Computed values

PBEsol gives ZrRuN2 in R-3m a unit cell volume (hexagonal axes) of 125.3 Å³ and a number of atoms in the cell of 12.
MS-PBEl predicts that trigonal B₄N₂PAs in P3m1 has a unit cell volume (8 atoms) of 74.85 Å³.
r2SCAN predicts that tetragonal Tl₂TeS₄ in I4/m has a unit cell volume of 391.2 Å³ and a number of formula units Z of 2.
MS-B86bl gives tetragonal Ta₃Si₂ in P4/mbm a unit cell volume (Z = 2) of 155.8 Å³.
PBEsol gives Sr5AsP7 in Cm a cell volume V of 659.1 Å³ and a number of formula units Z of 2.
PBEsol predicts that orthorhombic Sc₆Ru₃Ir₂ in Immm has a conventional cell volume (Z = 2) of 380.1 Å³.
PBEsol predicts that rhombohedral In₂ScAlO₆ in R-3 has a volume of the unit cell (hexagonal axes) of 336.4 Å³ and a number of atoms in the cell of 30.
r2SCAN gives orthorhombic CaMg₃H₈ in Immm a volume of the conventional unit cell of 271.3 Å³ and a number of formula units Z of 2.